[GGA-PBE] Sc₂YN₃ [#164]: cell volume V = 151.0 Å³, number of atoms in the cell = 12, volume per atom = 12.58 Å³
[r2SCAN meta-GGA] RbNbBr₃ [#194]: cell volume V = 301.7 Å³, number of formula units Z = 2, volume per atom = 30.17 Å³
[PET-OMat-S (machine-learned potential)] Ge₇Si₅ [#8]: cell volume V (Z = 2) = 533.8 Å³
[MACE-MPA-0 (machine-learned potential)] SrCa₄O₅ [#12]: cell volume V = 296.2 Å³, number of formula units Z = 2
[r²SCAN+D4] C₂NS₂Cl₃ [#2]: cell volume V = 320.6 Å³, number of atoms in the cell = 16, volume per atom = 20.04 Å³
[PET-OMat-S (machine-learned potential)] C2GeSi [C2/m]: cell volume V = 182.4 Å³, number of formula units Z = 4, volume per atom = 11.40 Å³
[r2SCAN meta-GGA] Rb₂Mg(TeO₃)₂ [#166]: cell volume V (hexagonal axes) = 581.8 Å³, number of atoms in the cell = 33
[r2SCAN meta-GGA] SnPb₃GeSi [#8]: cell volume V (Z = 2) = 398.1 Å³